YSc3Al2N6 (#8)
functional: HSE06
unit cell volume: 261.0 Å³
number of atoms in the cell: 24

SnSe3 (#123)
functional: PET-OMat-S (machine-learned potential)
unit cell volume: 100.8 Å³
number of atoms in the cell: 4